Within hybrid DFT (HSE06), rokühnite (FeCl₂·2H₂O) is found to have a calculated band gap of 3.92 eV.

Within DFT-PBEsol, In2VAsO8 (space group I-4) is found to have a calculated band gap of 2.31 eV.

tetragonal ScPt₅P (space group P4/mmm, tetragonal) was studied in hybrid DFT (HSE06), where its calculated band gap equals 0.00 eV.

Within HSE03, MgSc2Zn (space group Fm-3m) is found to have a calculated band gap of 0.00 eV.

In experiments on MoN (phase not stated), the band gap is 0 eV (a metal, no gap). Within hybrid DFT (HSE06), WC-type MoN (space group P-6m2) is found to have a calculated band gap of 0.00 eV.

Within HSEsol, Sr7Ga16PoTe16Se16 (space group P1) is found to have a calculated band gap of 1.88 eV.

orthorhombic ordered GaP₀.₂₅As₀.₂₅Sb₀.₅ (space group Pmm2, orthorhombic) (uniaxial strain ∥ [010]: +1.5%) was studied in hybrid DFT (HSE06), where its calculated band gap equals 0.62 eV.

Within PBEsol+U, rhombohedral MgZn₂Sc₂O₆ (space group R3m, rhombohedral) (lattice fixed to that of MgZn₂In₂O₆) is found to have a calculated band gap of 2.59 eV.

Within hybrid DFT (HSE06), orthorhombic NiSiGe (space group Pmn2₁, orthorhombic) is found to have a calculated band gap of 0.00 eV.

Within DFT (LDA), rhombohedral NaFeO₃ (space group R3̄c, rhombohedral) (remark: not the ground state) is found to have a calculated band gap of 0.00 eV.

Within hybrid DFT (HSE06), hexagonal Ba₇SiO₄(BO₃)₃Br (space group P6₃mc, hexagonal) is found to have a calculated band gap of 6.02 eV.

Within hybrid DFT (HSE06), orthorhombic Ba₂Hf₂Ge₃O₁₂ (space group P2₁2₁2₁, orthorhombic) is found to have a calculated band gap of 5.88 eV.

AgCdInSe3 (space group C2221) was studied in an optimally tuned hybrid with spin-orbit coupling, where its calculated band gap equals 1.29 eV.

Within DFT (r2SCAN), rhombohedral Rh₄BiP₃S₄ (space group R3, rhombohedral) is found to have a calculated band gap of 1.11 eV.

Measurements on unstrained MgTe (β, wurtzite, P63mc) find a band gap of 3.49 eV (direct). Within LAK, wurtzite magnesium telluride (uniaxial strain ∥ [112̄0]: -1%) is found to have a calculated band gap of 3.20 eV.

Within hybrid DFT (HSE06), monoclinic La₄PNTe₂ (space group P2/m, monoclinic) is found to have a calculated band gap of 0.00 eV.

ZnGaON (space group P3m1) was studied in hybrid DFT (HSE06), where its calculated band gap equals 2.65 eV.

Within DD-r2SCANH with spin-orbit coupling, SrAl2SiO3N2 (space group P212121) is found to have a calculated band gap of 5.79 eV.

cubic barium aluminum niobate (space group Fm3̄m, cubic) (under uniaxial strain of +2.4% in the [111] direction, other dimensions fixed) was studied in hybrid DFT (HSE06), where its calculated band gap equals 4.39 eV.

hexagonal GaRhO₃ (space group P6₃/mmc, hexagonal) was studied in DFT (r2SCAN), where its calculated band gap equals 1.90 eV.

rhombohedral ordered Mg₀.₂₅Cd₀.₅Zn₀.₂₅S (space group R3m, rhombohedral) was studied in hybrid DFT (HSE06), where its calculated band gap equals 2.54 eV.

As measured, LaPtBN (P4/nmm) has a band gap of 0 eV (a metal, no gap). Within DFT-PBEsol, tetragonal LaPtBN (space group P4/nmm, tetragonal) is found to have a calculated band gap of 0.00 eV.

Within hybrid DFT (HSE06), Y2VO5 (space group C2/c) is found to have a calculated band gap of 2.78 eV.

Within rVV10, triclinic Te₂O₂I₇F (space group P1, triclinic) is found to have a calculated band gap of 1.16 eV.